Computed values

Q: What does r²SCAN give for orthorhombic ScNbB4 (scandium niobium boride) (Immm)?
A: The elastic tensor component C44 is 258 GPa, the elastic tensor component C55 is 259 GPa and the elastic tensor component C66 is 276 GPa.